{"compound": "CdMn2O4", "space_group": "I41/amd", "method": "r2SCAN+U", "bulk over shear modulus": 3.39, "longitudinal sound speed [km/s]": 5.70, "transverse sound speed [km/s]": 2.62, "mean sound speed [km/s]": 2.95, "Debye temperature [K]": 384, "minimum lattice thermal conductivity [W/(m K)]": 1.2}
{"compound": "Zr4GeC2Bi", "space_group": "P-6m2", "method": "r²SCAN", "remark": "metallic, and in good metals electrons carry most of the heat", "bulk over shear modulus": 1.81, "longitudinal sound speed [km/s]": 5.48, "transverse sound speed [km/s]": 3.09, "mean sound speed [km/s]": 3.44, "Debye temperature [K]": 393, "minimum lattice thermal conductivity [W/(m K)]": 0.96}
{"compound": "β-Y2NCl3", "space_group": "C2/m", "method": "r²SCAN", "bulk over shear modulus": 1.41, "longitudinal sound speed [km/s]": 3.84, "transverse sound speed [km/s]": 2.32, "mean sound speed [km/s]": 2.57, "Debye temperature [K]": 269, "minimum lattice thermal conductivity [W/(m K)]": 0.58}
{"compound": "tetragonal Ba2Ga3Pt4Sn", "space_group": "#115", "method": "r²SCAN", "remark": "metallic, and in good metals electrons carry most of the heat", "bulk over shear modulus": 4.55, "longitudinal sound speed [km/s]": 3.38, "transverse sound speed [km/s]": 1.39, "mean sound speed [km/s]": 1.58, "Debye temperature [K]": 168, "minimum lattice thermal conductivity [W/(m K)]": 0.44}